DFT results

r²SCAN run on FrMn₅Se₈ in C2/m finished: unit cell volume (Z = 2) = 655.8 Å³
r²SCAN+SOC run on AgAlSe₈Tl₄ in P4̄2m finished: unit cell volume = 411.1 Å³, number of formula units Z = 1
GGA-PBEsol run on CaCu₂O₂ in I4₁/amd finished: unit cell volume (Z = 4) = 257.4 Å³
PBEsol+D3(BJ) run on BaSrTeBr2 in P2/m finished: unit cell volume (Z = 2) = 362.3 Å³
LDA run on B₂NP in Pmm2 finished: unit cell volume (Z = 2) = 94.20 Å³
r²SCAN run on BMo in Pnma finished: unit cell volume = 82.72 Å³, number of atoms in the cell = 8
r²SCAN run on hexagonal GeMn₃ in P6₃/mmc finished: unit cell volume = 109.3 Å³, number of formula units Z = 2
SevenNet-l3i5 (machine-learned potential) run on CaO₅Sr₄ in I4/m finished: unit cell volume = 339.1 Å³, number of formula units Z = 2